Calculated properties

Task: estimate the PET-OMat-S (machine-learned potential) result for Ni7 Ru1 Si8 in Cm (remark: without LO-TO splitting).
Answer: highest Γ-point phonon frequency 434 cm⁻¹

Task: estimate the DFT (r2SCAN) result for Cu1 In2 S3 Se1 in P1.
Answer: elastic constant C24 -0.2 GPa, elastic constant C25 -1.4 GPa, elastic constant C26 2.2 GPa, elastic constant C34 -1.6 GPa, elastic constant C35 -0.3 GPa and elastic constant C36 0.6 GPa

Q: What does DFT (r2SCAN) give for As2 Cu1 Y1 in I4/mmm?
A: The mean net atomic charge of Y from Bader analysis is 1.77 e, the mean net atomic charge of Cu from Bader analysis is 0.11 e and the mean net atomic charge of As from Bader analysis is -0.94 e.

Q: What does r²SCAN+rVV10 give for a cubic ZnS(110)/GaP(110) heterostructure (remark: this method missed its lab check)?
A: The band offset CBM(film) − CBM(substrate) is 0.05 eV.

Q: What does DFT (r2SCAN) give for TeSO4 in Cc?
A: The peak electromechanical coupling k² of the shear thickness mode is 47.8 %, the max. e31,f (clamped film) is 1.75 C m⁻² and the largest piezoelectric energy harvesting (PEH) figure of merit is 11.6 GPa.

Task: estimate the DFT (r2SCAN) result for La3 O7 Ta1 in P-1.
Answer: average volume per atom 15.3 A^3/atom

Task: estimate the hybrid DFT (HSE06) result for O2 Pb1 Sr1 in Pmmn.
Answer: calculated band gap 2.07 eV

Q: What does r²SCAN+U give for Cs1 F8 H2 W1 in P-1?
A: The ΔE_hull is 29 meV/atom and the ρ is 3.92 g/cm^3.

Q: What does r²SCAN+rVV10 give for Bi2 Rh1 Y6 in P-62m?
A: The logarithmic volume derivative of the magnetic moment is 0.31 and the bulk modulus is 64.8 GPa.

Task: estimate the r²SCAN+rVV10 shifted to the HSE06 gap result for Br6 Cs1 Cu1 Rh1 in C2.
Answer: calculated absorption onset relative to the band gap 0.08 eV, photon energy at which the direct absorption coefficient reaches 10 μm⁻¹ 2.37 eV, direct absorption coefficient at 589 nm 0.027 per μm and ideal solar conversion efficiency of a 0.5 micron thick PV cell without phonon-assisted absorption 21.1 %

Q: What does DFT (r2SCAN) give for lead-tin yellow type I (Pb2SnO4) in P42/mbc (remark: without LO-TO splitting)?
A: The highest Γ-point phonon frequency is 615 cm⁻¹.

Task: estimate the DFT (r2SCAN) result for Ru2Rh5Pt2 in P-1.
Answer: imaginary dielectric function ε2 (interband only) at 3 eV 17 and imaginary dielectric function ε2 (interband only) at 5 eV 4.0

Q: What does r²SCANh give for F2 N2 O4 Xe1 in P-1?
A: The calculated minimum direct energy gap is 3.477 eV.

Q: What does r²SCAN+rVV10 give for Se4 Sn1 Y6 in Cmcm?
A: The average QTAIM atomic volume of Y is 18.4 Å3, the average QTAIM atomic volume of Sn is 44.5 Å3 and the average QTAIM atomic volume of Se is 31.2 Å3.

Task: estimate the DFT (r2SCAN) result for Mn1 Ni5 Zn4 in P4/mmm.
Answer: partial DOS of Mn 3d states at EF per eV and Mn atom 0.23, partial DOS of Ni 3d states at EF per eV and Ni atom 0.42 and partial DOS of Zn 3d states at EF per eV and Zn atom 0.009

Task: estimate the DFT (r2SCAN) result for Li2 Nb1 Ru2 Si2 Ta1 in P-4m2.
Answer: calculated lowest direct bandgap including spin-orbit interaction 1.66 eV

Task: estimate the r²SCAN+rVV10 with dielectric-dependent hybrid r²SCAN band edges result for an AlInAs2(001) [zincblende (100)]/CdGeAs2(100) heterostructure, fit 4 (remark: not checked against measurements).
Answer: band offset VBM(film) − VBM(substrate) -0.32 eV and band offset CBM(film) − CBM(substrate) 0.81 eV

Q: What does hybrid DFT (HSE06) give for (C4H8O2S2)(C4H6O4) in P-1?
A: The calculated lowest direct bandgap is 6.09 eV and the calculated band gap in the presence of spin-orbit coupling is 6.04 eV.

Q: What does r²SCAN+rVV10 give for C14H13NO in Pc?
A: The conduction-band density-of-states effective mass is 2.3 m0, the effective density of states for electrons at T = 300 K is 8.6e+19 cm⁻³, the energy separation between the two lowest conduction bands is 0.10 eV, the hole effective mass is 9.2 m0, the mh* (DOS) is 9.2 m0 and the effective density of states at the valence band edge at 300 K is 7e+20 cm⁻³.

Task: estimate the r²SCAN+rVV10 result for C38H24Co2N6O10 in P-1.
Answer: average QTAIM atomic volume of N 12.9 Å3, average QTAIM atomic volume of H 5.4 Å3, average QTAIM atomic volume of Co 10.5 Å3, average QTAIM atomic volume of C 9.4 Å3 and average QTAIM atomic volume of O 15.8 Å3

Task: estimate the PET-MAD-S 1.6 (machine-learned potential) result for MgGa2PbN4 in Pmm2.
Answer: bulk modulus B0 141 GPa

Task: estimate the hybrid DFT (HSE06) result for O5 Ti1 V2 in Cmcm.
Answer: a-axis lattice constant 3.723 Å, b lattice parameter 9.911 Å, c-axis lattice parameter 9.830 Å, ρ 4.207 g/cm^3, mean NN distance 1.918 Å and smallest interatomic separation 1.857 Å
In the lab, O5 Ti1 V2 (berdesinskiite, C2/c) shows a density of 4.536 g/cm³ (from X-ray cell).

Q: What does DFT (r2SCAN) give for Al1 H6 Li1 Mg1 in P321 (remark: signs depend on the cell's orientation)?
A: The electronic contribution to the Pockels coefficient r41 is 0.00 pm/V and the electronic contribution to the Pockels coefficient r11 is -0.13 pm/V.

Q: What does r²SCAN+U give for gamma-Co2SiO4?
A: The E_form is -2.05 eV atom⁻¹.
In experiments on Co2SiO4 (Pnma), the formation enthalpy is -353 kcal/mol (single crystal, 298 K).